r²SCAN predicts that orthorhombic Cr3Cs2SbTe2 [Amm2] has a largest site-resolved magnetic moment of 3.59 Bohr magnetons, a saturation magnetization of 0.00 T and a min(E_non-FM) − EFM of -230 meV per magnetic atom.

GGA-PBEsol gives rhombohedral CHgSc2 [R-3m] a largest site-resolved magnetic moment of 0.03 Bohr magnetons, a saturation magnetization of 0.03 T and a magnitude of the spin polarization at the Fermi level of 20 %.

r²SCAN+U gives orthorhombic HMnNiO3 [Cmc21] a largest site-resolved magnetic moment of 3.30 Bohr magnetons, a saturation magnetization of 0.00 T and a min(E_non-FM) − EFM of -44 meV per magnetic atom.

r²SCAN gives hexagonal GeNd5Sb3 [P63/mcm] (remark: 4f moments left out) a largest site-resolved magnetic moment of 0.34 Bohr magnetons, a saturation magnetization of 0.09 T, a magnitude of the spin polarization at the Fermi level of 1 % and a min(E_non-FM) − EFM of 8 meV per magnetic atom.

r²SCAN gives tetragonal BaMn2PSi [P4/mmm] a largest site-resolved magnetic moment of 3.55 Bohr magnetons, a saturation magnetization of 0.00 T, a magnitude of the spin polarization at the Fermi level of 0.0 % and a min(E_non-FM) − EFM of -231 meV per magnetic atom.

r²SCAN predicts that orthorhombic Nb2O7U [Cmcm] (remark: the magnetic order is undecided) has a largest site-resolved magnetic moment of 1.58 Bohr magnetons, a saturation magnetization of 0.18 T, a magnitude of the spin polarization at the Fermi level of 64 % and a min(E_non-FM) − EFM of 2 meV per magnetic atom.

r²SCAN+U gives triclinic Fe3Na5O8 [P-1] a largest site-resolved magnetic moment of 3.98 Bohr magnetons, a saturation magnetization of 0.00 T and a min(E_non-FM) − EFM of -26 meV per magnetic atom.

r²SCAN+U gives BaPbLaFeO6 [Pc] a largest site-resolved magnetic moment of 3.95 Bohr magnetons, a saturation magnetization of 0.00 T and a min(E_non-FM) − EFM of -58 meV per magnetic atom.

r²SCAN gives triclinic Cs18Cu5O6Te6 [P1] (remark: the magnetic order is undecided) a largest site-resolved magnetic moment of 0.50 Bohr magnetons, a saturation magnetization of 0.01 T and a min(E_non-FM) − EFM of 0.0 meV per magnetic atom.

r²SCAN gives rhombohedral CuNi3SnTb [R3m] (remark: 4f moments left out; the magnetic order is undecided) a largest site-resolved magnetic moment of 0.12 Bohr magnetons, a saturation magnetization of 0.04 T, a magnitude of the spin polarization at the Fermi level of 2 % and a min(E_non-FM) − EFM of 0.0 meV per magnetic atom.

r²SCAN+U gives Mn2GeO4 [I-42d] a largest site-resolved magnetic moment of 4.08 Bohr magnetons, a saturation magnetization of 0.00 T and a min(E_non-FM) − EFM of -45.7 meV per magnetic atom.

r²SCAN gives monoclinic FeO6RbTi2 [P2/m] a largest site-resolved magnetic moment of 3.86 Bohr magnetons, a saturation magnetization of 0.00 T and a min(E_non-FM) − EFM of -36 meV per magnetic atom.